First-principles data

formula, symmetry, method, result
HfMoAl, Amm2, r2SCAN meta-GGA, "electrons per atom (filled shells, Hf 5d) 2.9; band centre from the Fermi level (filled shells, Hf 5d) -1.85 eV; electrons per atom (filled shells, Mo 4d) 5.4; band centre from the Fermi level (filled shells, Mo 4d) -2.24 eV; electrons per atom (filled shells, Al 3p) 2.3; band centre from the Fermi level (filled shells, Al 3p) -3.22 eV"
pyrochlore Tb₂Ti₂O₇, -, r2SCAN meta-GGA, "electrons per atom (filled shells, Tb 5d) 1.2; band centre from the valence band top (filled shells, Tb 5d) -2.94 eV; electrons per atom (filled shells, Ti 3d) 1.9; band centre from the valence band top (filled shells, Ti 3d) -3.14 eV; electrons per atom (filled shells, O 2p) 4.9; band centre from the valence band top (filled shells, O 2p) -2.21 eV"
ordered Fe₃Ge₀.₅Si₀.₅, "P4/mmm, No. 123", r2SCAN meta-GGA, "electrons per atom (filled shells, Fe 3d) 6.8; band centre from the Fermi level (filled shells, Fe 3d) -2.95 eV; electrons per atom (filled shells, Ge 4s) 1.5; band centre from the Fermi level (filled shells, Ge 4s) -10.02 eV; electrons per atom (filled shells, Ge 4p) 3.3; band centre from the Fermi level (filled shells, Ge 4p) -4.63 eV"
AgAl₂OCl₅, "Pbca, No. 61", r2SCAN meta-GGA, "electrons per atom (filled shells, Cl 3p) 5.5; band centre from the valence band top (filled shells, Cl 3p) -2.48 eV"
CaYV₂O₆, "P2₁, No. 4", r2SCAN+U, "electrons per atom (filled shells, Y 4d) 1.2; band centre from the valence band top (filled shells, Y 4d) -4.74 eV; electrons per atom (filled shells, V 3d) 3.0; band centre from the valence band top (filled shells, V 3d) -3.33 eV; electrons per atom (filled shells, O 2p) 5.0; band centre from the valence band top (filled shells, O 2p) -4.19 eV"
V8Ga3, C2/m, r2SCAN meta-GGA, "electrons per atom (filled shells, V 3d) 3.9; band centre from the Fermi level (filled shells, V 3d) -1.42 eV; electrons per atom (filled shells, Ga 4s) 1.2; band centre from the Fermi level (filled shells, Ga 4s) -7.08 eV; electrons per atom (filled shells, Ga 4p) 2.6; band centre from the Fermi level (filled shells, Ga 4p) -2.88 eV"
Th₃NpN₆, "R-3, No. 148", r2SCAN meta-GGA, "electrons per atom (filled shells, Np 5f) 3.8; band centre from the valence band top (filled shells, Np 5f) -1.03 eV; electrons per atom (filled shells, N 2p) 3.8; band centre from the valence band top (filled shells, N 2p) -1.84 eV"
SrMgPt2Ga, I-4m2, r2SCAN meta-GGA, "electrons per atom (filled shells, Pt 5d) 9.3; band centre from the Fermi level (filled shells, Pt 5d) -3.32 eV; electrons per atom (filled shells, Ga 4s) 1.5; band centre from the Fermi level (filled shells, Ga 4s) -6.59 eV; electrons per atom (filled shells, Ga 4p) 2.5; band centre from the Fermi level (filled shells, Ga 4p) -3.40 eV"